Simulation summary

Compound & Space group & Case & Functional & Computed E$_{g}$ [eV] \\
\hline
ScNi2Al2 & P4/nmm & (100) surface, 5.7 Å film & r²SCAN & 0.00 \\